DFT results

With Meep, on r2SCAN, we obtain for Fe₅Al₄Si in R-3m (gap: HSE06, wavelength: 365, period: 100, width: 30, height: 150) an extinction ratio of the wire-grid polariser at a wavelength of 365 nm of 19.7 dB and a wire grid polarizer transmission (365 nm) of 64 %.